compound, symmetry, functional, cell volume V (Z = 2) [Å³], volume per atom [Å³]
Ge1 Pt3 Si2 Ti3, "Imm2, #44", HSE12s, 302.8, 16.82